First-principles data

At the DFT-r2SCAN level, Al2La2I (space group P63/mmc) shows a r2SCAN plasma frequency of 2.87 eV, a r2SCAN square-wire resistivity ρ (w = 8 nm, T = 300 K) of 40.3 μΩ cm, a r2SCAN electron-phonon resistivity at 77 K in the Ziman approximation of 6.01 μΩ cm, a phonon-limited (1/ρ)(dρ/dT) at room temperature from r2SCAN of 0.36 % per K, a τ_Drude (300 K, r2SCAN) of 18.0 fs and a maximum-to-minimum directional resistivity ratio from the r²SCAN functional of 10.16.
According to DFT-r2SCAN, Na2Au (space group I4/mcm) has a r2SCAN plasma frequency of 5.90 eV, a r2SCAN electron-phonon resistivity at 77 K in the Ziman approximation of 0.98 μΩ cm, a phonon-limited (1/ρ)(dρ/dT) at room temperature from r2SCAN of 0.345 % per K, a τ_Drude (300 K, r2SCAN) of 30.1 fs, a maximum-to-minimum directional resistivity ratio from the r²SCAN functional of 5.31 and a lowest principal value of ρe-ph at room temperature from the r2SCAN functional of 2.14 μΩ cm.
According to DFT-r2SCAN, ZrSnTe (space group P4/nmm) has a r2SCAN plasma frequency of 2.16 eV, a r2SCAN square-wire resistivity ρ (w = 8 nm, T = 300 K) of 82.5 μΩ cm, a r2SCAN electron-phonon resistivity at 77 K in the Ziman approximation of 6.14 μΩ cm, a phonon-limited (1/ρ)(dρ/dT) at room temperature from r2SCAN of 0.36 % per K, an electron momentum relaxation time at room temperature (Drude model) of 27.9 fs and a maximum-to-minimum directional resistivity ratio from the r²SCAN functional of 8.45.